Simulation summary

Task: estimate the PBE+D3(BJ) result for ScBiSe2Te in R3m, rhombohedral.
Answer: unit-cell volume (hexagonal axes, 15 atoms) 408.6 Å³

Q: What does r²SCAN give for NiHg in R-3m?
A: The unit cell volume (hexagonal axes) is 95.70 Å³ and the number of atoms in the cell is 6.

Q: What does r²SCAN give for CaTcN2 in I-42d?
A: The cell volume is 217.3 Å³ and the number of formula units Z is 4.

Q: What does r2SCAN+D3(BJ)-ATM give for Sc3AlO in Cmmm, orthorhombic?
A: The cell volume V (Z = 4) is 335.2 Å³.

Task: estimate the OFR2 result for MgAg2TiS4 in I-4, tetragonal.
Answer: unit-cell volume (Z = 2) 354.0 Å³

Q: What does r²SCAN give for K2Ho4O7 in R32, rhombohedral?
A: The unit cell volume (hexagonal axes, 39 atoms) is 918.8 Å³.

Q: What does r²SCAN give for In17GaAl6O36 in P1?
A: The unit cell volume is 702.0 Å³ and the number of atoms in the cell is 60.

Q: What does GGA-PBEsol give for Ca2AgGa in Amm2, orthorhombic?
A: The unit cell volume (Z = 2) is 205.8 Å³.